DFT results

AlMgSb [P4/nmm, no. 129]; r2SCAN+rVV10; cell volume 133.0 Å³; number of atoms in the cell 6; volume per atom 22.17 Å³
Pt3PdHf2 [P4mm, no. 99]; r²SCAN; conventional cell volume 102.5 Å³; number of atoms in the cell 6